First-principles data

When PbSO4 (plumbous sulfate) (space group Pnma, No. 62) is calculated with r2SCAN, the energy above hull is 33 meV/atom, the cohesive energy is 4.41 eV/atom, the density is 5.75 g/cm³ and the formation energy with spin-orbit coupling is -1.491 eV/atom. As measured, it has a cohesive energy of 2390.4 kJ/mol (298.15 K, atomisation enthalpy at 298 K), a density of 6.2 g/cm³ (anglesite, given as specific gravity) and a formation enthalpy of -919.94 kJ/mol, or -1.5891 eV/atom (anglesite, 298 K).
We ran r2SCAN on CaAgAu2Ga (space group I-4m2, No. 119) and found that its colour CIELAB (L*) is 88, its colour CIELAB (a*) is -2, its colour CIELAB (b*) is 8 and its colour CIELAB (C*) is 8.
When Ba3SnCl8 (space group I4/mmm, No. 139) is calculated with r2SCAN+rVV10, the calculated least direct gap with spin-orbit coupling is 4.25 eV.
We ran r2SCAN on AlTa4S8 (space group P63/mmc) and found that its bulk modulus is 95 GPa.
When BaCu3V2O8(OH)2 (space group C2/m, No. 12) is calculated with r2SCAN, the density is 4.69 g/cm³. Measurements on BaCu3V2O8(OH)2 (vesignieite) find a density of 4.604 g/cm³ (single crystal, observed specific gravity).
When NaAl(AsO4)F (space group C2/c, No. 15) is calculated with r2SCAN, the rms displacement along one axis at 0 K (Na) is 0.066 Å, the rms displacement along one axis at 0 K (Al) is 0.043 Å, the rms displacement along one axis at 0 K (As) is 0.033 Å, the rms displacement along one axis at 0 K (O) is 0.056 Å and the rms displacement along one axis at 0 K (F) is 0.055 Å.
We ran r2SCAN with HSE06 band edges on a strontium atom occupying a cesium lattice site (SrCs) in CsOH·2H2O (space group Pca21, No. 29) (site 4a at 0.15 0.4 0.39) and found that its zero phonon line (hole capture at charge 0) is 5.92 eV, its relaxation energy (hole capture at charge 0) is 2.07 eV, its emission peak if radiative (hole capture at charge 0) is 3.85 eV and its emission width at 300 K (hole capture at charge 0) is 1.07 eV.
We ran r2SCAN+U and PBEsol+U on TiWO4 (space group P2/m, No. 10) and found that its static dielectric constant is 60.
When Sr3Nb2CS4 (space group P2/m, No. 10) is calculated with r2SCAN, the formation energy is -1.8 eV per atom.
We ran r2SCAN+rVV10 on VWAsP (space group Pmn21) and found that its shear modulus is 109 GPa and its Young's modulus is 268 GPa.
When InNb3S6 (space group P63/mcm, No. 193) is calculated with r2SCAN, the shear modulus is 36.0 GPa, the Young's modulus is 85.1 GPa, the Poisson ratio is 0.18, the density is 4.87 g/cm³, the hydrostatic bulk modulus is 27.2 GPa and the universal anisotropy index is 3.9.
When P21/m PbTi3O7(101) on Pnma YCuS2(001) is calculated with r2SCAN+rVV10, the work of separation is 0.80 J/m², the shortest distance across is 2.05 Å and the interface dipole is -1.08 eV.
When Nd(SO4)(OH) (neodymium sulfate hydroxide) (space group P21/c, No. 14) is calculated with r2SCAN, the formation energy is -2.3 eV per atom.
We ran r2SCAN on VAgAl2 (space group P4/mmm, No. 123) and found that its log moment slope with log volume is 8.15 and its hydrostatic bulk modulus is 118 GPa.
When ScPdCu (space group Cmcm, No. 63) is calculated with PBEsol, the volume is 16 Å³ per atom.
When Ba5Bi2O9(O2) (space group C2, No. 5) is calculated with r2SCAN, the formation energy is -2.1 eV per atom.
When MnTaSe4 (space group P2/m) is calculated with r2SCAN+rVV10, the states at the Fermi level per eV per atom of its element (Mn 3d) is 0.31, the states at the Fermi level per eV per atom of its element (Ta 5d) is 0.62 and the states at the Fermi level per eV per atom of its element (Se 4p) is 0.24.
When orthorhombic AgCu2PS4(010) on top of trigonal HfS2(0001) is calculated with r2SCAN+rVV10, the work of separation is 0.29 J/m², the shortest distance across is 3.42 Å and the interface dipole is -0.01 eV.
When PbSn2ZnSe4 (space group Cm, No. 8) is calculated with r2SCAN, the hole mass (harmonic mean over directions) is 0.422 m_e and the highest zone-centre vibration of the computed cell is 218.7 cm⁻¹.
When C49 ZrSi2(010) on a monoclinic ScTaO4(110) substrate is calculated with r2SCAN+rVV10 with HSE06 band edges (remark: this method failed a lab check: a barrier's change between two metals on one substrate), the electron barrier is 1.17 eV and the hole barrier is 4.62 eV.
We ran HSE06 on InGa2PBi2 (space group P3m1, No. 156) and found that its calculated band gap is 0.0 eV.
We ran r2SCAN on VRh4CuGa2 (space group P4/mmm, No. 123) and found that its nearest neighbours (Rh–Ga) is 2.57 Å, its nearest neighbours (V–Rh) is 2.57 Å and its nearest neighbours (Rh–Cu) is 2.60 Å.
When WMn2B4 (space group Immm) is calculated with PBEsol, the resistivity at 300 K is 12 μΩ cm.
When the (0001) facet of Mo2C (molybdenum hemicarbide) (space group P-31m, No. 162) (terminated by a half-occupied layer of C over 3 Mo) is calculated with r2SCAN, the tensile surface stress averaged over directions is 1.2 N/m.